{"formula": "triclinic MgHfV2O6", "sg": "P1", "xc": "r²SCAN+U and HSE06", "frequency of the most intense IR-active phonon [1/cm]": 449, "intensity of the strongest IR band [km/mol]": 1368, "summed IR intensity ΣI_IR [km/mol]": 9590, "wavenumber of the highest-lying longitudinal polar phonon [1/cm]": 764}
{"formula": "YMoB4", "sg": "Pbam", "xc": "HSE06+SOC", "undoped Seebeck coefficient at 300 K [uV/K]": -17, "undoped Seebeck coefficient at 600 K [uV/K]": -17, "undoped Seebeck coefficient at 900 K [uV/K]": -23}